Simulation summary

HSE06 with r²SCAN's spin-orbit shift predicts that monolayer PtSeS stacked on monolayer ZrS$_{2}$ has a calculated bandgap of ZrS$_{2}$ of 1.98 eV and a calculated bandgap of PtSeS of 2.11 eV.
HSE06 with r²SCAN's spin-orbit shift predicts that monolayer phosphorene stacked on monolayer BiOBr has a calculated bandgap of BiOBr of 3.083 eV and a calculated bandgap of phosphorene of 1.554 eV.
HSE06 with r²SCAN's spin-orbit shift gives monolayer PbO stacked on monolayer ZrS$_{2}$ (remark: unreliable, as it has next to no gap) a calculated bandgap of ZrS$_{2}$ of 1.98 eV and a calculated bandgap of PbO of 3.56 eV.
HSE06 with r²SCAN's spin-orbit shift predicts that monolayer PtSTe stacked on monolayer MoSSe has a calculated bandgap of MoSSe of 1.938 eV and a calculated bandgap of PtSTe of 1.230 eV.
HSE06 with r²SCAN's spin-orbit shift gives monolayer MoTe$_{2}$ stacked on monolayer WTe$_{2}$ a calculated bandgap of WTe$_{2}$ of 1.14 eV and a calculated bandgap of MoTe$_{2}$ of 1.37 eV.
HSE06 with r²SCAN's spin-orbit shift predicts that monolayer MoTeS stacked on monolayer WTeSe has a calculated bandgap of WTeSe of 1.49 eV and a calculated bandgap of MoTeS of 1.49 eV.
HSE06 with r²SCAN's spin-orbit shift predicts that monolayer BiTeCl stacked on monolayer TiNBr has a calculated bandgap of TiNBr of 1.60 eV and a calculated bandgap of BiTeCl of 1.54 eV.
HSE06 with r²SCAN's spin-orbit shift gives monolayer LaOI stacked on monolayer MoS$_{2}$ a calculated bandgap of MoS$_{2}$ of 2.07 eV and a calculated bandgap of LaOI of 4.50 eV.